Calculations on NbFr₂Br₅Cl in I4mm with r2SCAN+rVV10 yield an electric field gradient V_zz at Fr of -4.99 ×10²¹ V/m², a η_Q(Fr) of 0.62, an electric field gradient V_zz at Nb of 10.4 ×10²¹ V/m², a η_Q(Nb) of 0.00, a Nb NQCC (absolute value) of 80.5 MHz and a highest ν_NQR(Nb) of 13.4 MHz.

Calculations on the lead technetium oxide PbTc₂O₆ in R3̄m with DFT (r2SCAN) yield an electric field gradient V_zz at Tc of 2.01 ×10²¹ V/m², a η_Q(Tc) of 0.12, a Tc NQCC (absolute value) of 6.26 MHz and a highest ν_NQR(Tc) of 1.04 MHz.

With DFT (r2SCAN), we obtain for Sc₆NiIn₂ intermetallic in P6̄2m an electric field gradient V_zz at Ni of 8.29 ×10²¹ V/m², a η_Q(Ni) of 0.00, a Ni NQCC (absolute value) of 32.5 MHz, a highest ν_NQR(Ni) of 16.2 MHz, an electric field gradient V_zz at In of 17.7 ×10²¹ V/m² and a η_Q(In) of 0.00.

Calculations on Hf₆NbZn₅ intermetallic in Immm with DFT (r2SCAN) yield an electric field gradient V_zz at Nb of 0.83 ×10²¹ V/m², a η_Q(Nb) of 0.38, a Nb NQCC (absolute value) of 6.46 MHz and a highest ν_NQR(Nb) of 1.06 MHz.

With r2SCAN+rVV10, we obtain for the rubidium samarium protactinium telluride Rb₂Sm₂PaTe₆ in C2/m an electric field gradient V_zz at Rb of -2.80 ×10²¹ V/m², a η_Q(Rb) of 0.09, a Rb NQCC (absolute value) of 9.05 MHz and a highest ν_NQR(Rb) of 4.53 MHz.

Calculations on YNi7O12 in Im-3 with r2SCAN+U yield an electric field gradient V_zz at Y of 0.00 ×10²¹ V/m², an electric field gradient V_zz at O of -11.7 ×10²¹ V/m², a η_Q(O) of 0.31, an O NQCC (absolute value) of 7.25 MHz and a highest ν_NQR(O) of 2.14 MHz.

With r2SCAN+rVV10, we obtain for the europium tin bromide EuSnBr₄ in R3̄m an electric field gradient V_zz at Eu of 3.90 ×10²¹ V/m², a η_Q(Eu) of 0.00, a Eu NQCC (absolute value) of 85.1 MHz and a highest ν_NQR(Eu) of 25.5 MHz.

With DFT (r2SCAN), we obtain for Ti3O in P-31c an electric field gradient V_zz at Ti of 1.62 ×10²¹ V/m², a η_Q(Ti) of 0.77, a Ti NQCC (absolute value) of 9.70 MHz and a highest ν_NQR(Ti) of 1.95 MHz.

With r2SCAN+rVV10, we obtain for C₆H₁₀O₂S in Pnma an electric field gradient V_zz at O of 11.8 ×10²¹ V/m², a η_Q(O) of 0.09, an O NQCC (absolute value) of 7.29 MHz, a highest ν_NQR(O) of 2.18 MHz, an electric field gradient V_zz at S of 1.33 ×10²¹ V/m² and a η_Q(S) of 0.92.

With DFT (r2SCAN), we obtain for HfPt intermetallic in Pnma an electric field gradient V_zz at Hf of -12.5 ×10²¹ V/m², a η_Q(Hf) of 0.91, a Hf NQCC (absolute value) of 1018 MHz and a highest ν_NQR(Hf) of 199 MHz.

With DFT (r2SCAN), we obtain for the lanthanum gallium fluoride LaGaF₆ in R3̄m an electric field gradient V_zz at La of 7.60 ×10²¹ V/m², a η_Q(La) of 0.00, a La NQCC (absolute value) of 37.8 MHz, a highest ν_NQR(La) of 8.11 MHz, an electric field gradient V_zz at Ga of -2.15 ×10²¹ V/m² and a η_Q(Ga) of 0.00.

Calculations on C₉H₇BrN₂O in P2₁/c with r2SCAN+rVV10 yield an electric field gradient V_zz at O of -13.9 ×10²¹ V/m², a η_Q(O) of 0.35, an O NQCC (absolute value) of 8.62 MHz, a highest ν_NQR(O) of 2.53 MHz, an electric field gradient V_zz at Br of 74.1 ×10²¹ V/m² and a η_Q(Br) of 0.09.

With r2SCAN+rVV10, we obtain for the rubidium cerium magnesium selenide Rb₂Ce₂MgSe₆ in C2/m an electric field gradient V_zz at Mg of -0.22 ×10²¹ V/m², a η_Q(Mg) of 0.35, a Mg NQCC (absolute value) of 1.06 MHz and a highest ν_NQR(Mg) of 0.310 MHz.

Calculations on C₁₂H₈Cl₄N₂ in C2/c with r2SCAN+rVV10 yield an electric field gradient V_zz at N of -8.36 ×10²¹ V/m², a η_Q(N) of 0.29, a N NQCC (absolute value) of 4.13 MHz and a highest ν_NQR(N) of 3.39 MHz.

With DFT (r2SCAN), we obtain for the silver zirconium vanadium oxide AgZrVO₅ in C2/c an electric field gradient V_zz at Ag of -10.8 ×10²¹ V/m², a η_Q(Ag) of 0.72, an electric field gradient V_zz at Zr of -15.0 ×10²¹ V/m², a η_Q(Zr) of 0.22, a Zr NQCC (absolute value) of 64.0 MHz and a highest ν_NQR(Zr) of 19.0 MHz.

Calculations on Sc₃Mg intermetallic in P6₃/mmc with DFT (r2SCAN) yield an electric field gradient V_zz at Sc of 0.68 ×10²¹ V/m², a η_Q(Sc) of 0.08, a Sc NQCC (absolute value) of 3.61 MHz, a highest ν_NQR(Sc) of 0.774 MHz and an electric field gradient V_zz at Mg of 0.02 ×10²¹ V/m².